{"formula": "Ce₂SiCl₂", "sg": "R3̄m, rhombohedral", "xc": "r²SCAN+rVV10", "effective mass of electrons [m_0]": 0.52}
{"formula": "Pd-Ga-Al compound PdGa₆Al", "sg": "C2/m, monoclinic", "xc": "r2SCAN", "Pd 4d projected DOS at the Fermi level (states/eV per Pd atom)": 0.22, "Ga 4s projected DOS at the Fermi level (states/eV per Ga atom)": 0.081, "Ga 4p projected DOS at the Fermi level (states/eV per Ga atom)": 0.24, "Al 3p projected DOS at the Fermi level (states/eV per Al atom)": 0.15}
{"formula": "yttrium cobalt germanide Y₂CoGe", "sg": "Amm2, orthorhombic", "xc": "r2SCAN", "mean Bader basin volume V_Bader of Y [Å3]": 17.2, "mean Bader basin volume V_Bader of Co [Å3]": 25.4, "mean Bader basin volume V_Bader of Ge [Å3]": 28.6}
{"formula": "MnCl₂F", "sg": "C2/m, monoclinic", "xc": "r²SCAN+U", "density of states effective mass of holes [m_0]": 9.4, "effective density of states at the valence band edge at room temperature [cm⁻³]": 7.3e+20, "ΔE to next VB (same spin) [eV]": 0.89}